1. rhombohedral As2GaIn4Sb3 [R3m, No. 160]: DFT-PBEsol cell volume V (hexagonal axes, 30 atoms) 924.5 Å³, volume per atom 30.82 Å³
2. triclinic Ag5S4Ti [P-1, No. 2]: r²SCAN+rVV10 cell volume V (20 atoms) 382.8 Å³
3. tetragonal As2Cd [I4_122, No. 98]: DFT-PBEsol cell volume V 296.2 Å³, number of atoms in the cell 12
4. CuCrIrO6 [Cc]: r²SCAN+U cell volume V (36 atoms) 377.6 Å³
5. hexagonal N2WZr [P-6m2, No. 187]: DFT-PBE cell volume V (Z = 1) 51.67 Å³
6. trigonal Cs3F9PuRb2 [P-3m1, No. 164]: DFT-r2SCAN cell volume V 379.1 Å³, number of formula units Z 1
7. Cs3RbF4 [Cmmm]: PET-MAD-S 1.6 (machine-learned potential) cell volume V (16 atoms) 415.9 Å³
8. SnGe [I-4m2]: PET-OMat-S (machine-learned potential) cell volume V 95.06 Å³, number of atoms in the cell 4, volume per atom 23.77 Å³
9. hexagonal As2Te3Y4 [P-6m2, No. 187]: PET-MAD-S 1.6+D3(BJ) (machine-learned potential) cell volume V (9 atoms) 286.6 Å³
10. monoclinic O4SrTa3 [C2/m, No. 12]: DFT-r2SCAN cell volume V 2317 Å³, number of formula units Z 20, volume per atom 14.48 Å³
11. tetragonal AgHf2Zr [P4/mmm, No. 123]: PET-MAD-S 1.6 (machine-learned potential) cell volume V (Z = 1) 84.64 Å³
12. monoclinic GaIn3S3Te [Pm, No. 6]: DFT (LDA) (remark: doubtful: it relaxed to a cell whose proportions differ from the given one's by over 8%) cell volume V 188.4 Å³, number of formula units Z 1
13. monoclinic Al3Ga2N6Sc [C2/m, No. 12]: r²SCAN+rVV10 cell volume V (Z = 2) 219.0 Å³
14. Heusler ScCu2Ga [Fm-3m]: DFT-PBEsol cell volume V 226.6 Å³, number of atoms in the cell 16, volume per atom 14.16 Å³
15. triclinic Al2BeSe3Te [P1, No. 1]: DFT-r2SCAN cell volume V 168.9 Å³, number of atoms in the cell 7, volume per atom 24.13 Å³
16. tetragonal In2Pd5Sc [I4/mmm, No. 139]: DFT-PBEsol cell volume V (16 atoms) 259.6 Å³